Simulation summary

Task: estimate the DFT (r2SCAN) result for Pt5Ti2V (Ibam).
Answer: sizes of spin moments (with spin-orbit coupling, V) 1.42 μB

Q: What does DFT (r2SCAN) give for Ti4MnFe3 (P4/mmm)?
A: The states at the Fermi level per eV per atom of its element (Ti 3d) is 0.17, the states at the Fermi level per eV per atom of its element (Mn 3d) is 0.84 and the states at the Fermi level per eV per atom of its element (Fe 3d) is 0.21.

Q: What does HSE06 + SOC give for BaPdTe (I41md)?
A: The undoped conductivity over relaxation time (600 K) is 0.00060 ×10¹⁸ per Ω m s and the undoped conductivity over relaxation time (900 K) is 0.034 ×10¹⁸ per Ω m s.

Task: estimate the r2SCAN with HSE06 band edges result for a bismuth vacancy defect (Vac_Bi) in Bi5O7(NO3) (pentabismuth heptaoxide nitrate) (P21/c) (4e site (0.3, 0.56, 0.41)).
Answer: zero phonon line (electron capture at charge 0) 2.25 eV, relaxation energy (electron capture at charge 0) 1.24 eV, mean phonon energy (electron capture at charge 0) 64 meV, classical barrier to nonradiative capture (electron capture at charge 0) 0.20 eV, emission peak if radiative (electron capture at charge 0) 1.01 eV and emission width at 300 K (electron capture at charge 0) 0.72 eV

Task: estimate the r2SCAN with HSE06 band edges result for a cobalt substitutional on zirconium (Co_Zr) in ordered PbZr0.5Ti0.5O3 (P4mm) (remark: further charges may be stable).
Answer: zero phonon line (electron capture at charge -1) 1.76 eV, relaxation energy (electron capture at charge -1) 1.00 eV, mean phonon energy (electron capture at charge -1) 64 meV, classical barrier to nonradiative capture (electron capture at charge -1) 0.14 eV, emission peak if radiative (electron capture at charge -1) 0.76 eV and emission width at 300 K (electron capture at charge -1) 0.65 eV

Task: estimate the DFT (r2SCAN) result for LaPdSe3Y (P21/m).
Answer: energy above hull 29 meV/atom, cohesive energy 5.16 eV/atom and density 6.42 g/cm³

Q: What does DFT (r2SCAN) give for FeSc2 (C2/m)?
A: The largest spin moment within a sphere is 2.25 μB.

Q: What does DFT (r2SCAN) give for Ag3Ca4In (Pmm2)?
A: The energy of formation is -0.35 eV per atom.

Task: estimate the DFT (r2SCAN) result for AuLaPtSi2 (P4/nmm).
Answer: mean Bader charge (La) 1.62 e, mean Bader charge (Pt) -1.92 e, mean Bader charge (Au) -0.86 e and mean Bader charge (Si) 0.58 e

Task: estimate the DFT (r2SCAN) result for ordered In0.5Al0.5BO3 (R-3) (at T = 300 K).
Answer: lattice thermal conductivity (a) 20 W/(m K), lattice thermal conductivity (b) 20 W/(m K) and lattice thermal conductivity (c) 17 W/(m K)

Task: estimate the r2SCAN+rVV10 result for Pnnm NiSb2(010) on P63/mmc K3Sb(0001).
Answer: shortest distance across 3.04 Å and interface dipole 3.29 eV

Task: estimate the DFT (r2SCAN) result for Al2Ge3N4 (Cmc21).
Answer: calculated least direct gap 1.18 eV

Q: What does DFT (r2SCAN) give for Mg2O8Ti3 (C2/m)?
A: The volume is 10.8 Å³ per atom.

Q: What does DFT (r2SCAN) give for the (101) surface of marcasite-type ruthenium dinitride (outermost layer N, subsurface Ru)?
A: The surface energy is 1.19 J/m².

Task: estimate the r2SCAN+U result for Ca2MnO6Ta (P-1).
Answer: net moment 0.00 μB per atom

Q: What does DFT (r2SCAN) give for HfTi2Mn (Immm)?
A: The mean interband ε2 from 800 to 2500 nm is 30.

Task: estimate the DFT-PBEsol result for HfGeO4 (I41/a) (+1.2% uniaxial strain along [100]).
Answer: lowest optical phonon at the zone centre (negative if imaginary) 138.1 cm⁻¹, mean electronic relative permittivity 4.770 and long-wavelength refractive index (mean over directions) 2.184

Q: What does DFT (r2SCAN) give for AgBa2Ge3Pd4 (P-4m2)?
A: The width of hyperbolic range is 0.00 eV and the mean interband ε2 from 800 to 2500 nm is 32.

Task: estimate the r2SCAN+rVV10 result for BaPdSb2Zn (P4/nmm).
Answer: shear modulus 29.8 GPa, Young's modulus 77.8 GPa, Poisson ratio 0.31, density 7.38 g/cm³, hydrostatic bulk modulus 66.6 GPa and universal anisotropy index 0.36

Task: estimate the DFT (r2SCAN) result for Cu2PtSc3 (P-3m1).
Answer: absorption of a small sphere in water (400 to 700 nm) 28 μm²/μm³ and absorption of a small sphere in water (700 to 1350 nm) 7.3 μm²/μm³

Q: What does hybrid DFT (HSE06) give for the (010) surface of orthorhombic CuO2Sr (outermost layer O, subsurface Sr, from the bulk band edges)?
A: The surface ionization energy is 4.16 eV.

Task: estimate the r2SCAN+U+rVV10 result for ordered Cs0.5K0.5FeCl4 (C2/m).
Answer: field gradient Vzz (Cs) -7.72 ×10²¹ V/m², field gradient's asymmetry (Cs) 0.77, quadrupole coupling size (Cs) 0.640 MHz, highest NQR line (Cs) 0.128 MHz, field gradient Vzz (K) -1.73 ×10²¹ V/m² and field gradient's asymmetry (K) 0.36

Q: What does DFT (r2SCAN) give for ordered Mg1.5Zn3.5Ag (R-3m)?
A: The plasma frequency is 5.34 eV, the rms Fermi velocity is 9.37 ×10⁵ m/s, the resistivity times mean free path is 17.4 ×10⁻¹⁶ Ω m², the lowest plasma frequency is 4.93 eV, the highest plasma frequency is 6.06 eV and the resistivity times mean free path along best axis is 14.0 ×10⁻¹⁶ Ω m².

Q: What does r2SCAN+rVV10 give for La6SbP2S3 (C2/m)?
A: The states at the Fermi level is 0.37 per eV per atom.

Task: estimate the DFT (r2SCAN) result for STi2 (Pnnm).
Answer: interband ε2 (3 eV) 15 and interband ε2 (5 eV) 7.4

Task: estimate the hybrid DFT (HSE06) result for ordered Mg0.5Hg0.5S (R-3m) (P = 4 GPa).
Answer: change in volume -7.976 %

Task: estimate the DFT (r2SCAN) result for B2K3O12Ta3 (P-62m).
Answer: bulk modulus 166 GPa

Q: What does DFT-PBEsol give for CuGaY2 (P4/mmm)?
A: The lowest optical phonon at the zone centre (negative if imaginary) is 105.1 cm⁻¹.

Task: estimate the DFT (r2SCAN) result for CsN2Nb (Fd-3m).
Answer: mean electron mass 0.43 electron masses

Q: What does DFT (r2SCAN) give for Ti4Zr3 (P63/m)?
A: The elastic constant (C11) is 134 GPa, the elastic constant (C12) is 94.1 GPa, the elastic constant (C13) is 78.4 GPa, the elastic constant (C33) is 177 GPa and the elastic constant (C44) is 44.6 GPa.

Q: What does DFT (r2SCAN) give for GaInIr (P-62m)?
A: The states at the Fermi level is 0.36 per eV per atom.

Q: What does DFT (r2SCAN) give for As4HfNi2Pd2Ti2 (Pm)?
A: The volume is 15.9 Å³ per atom.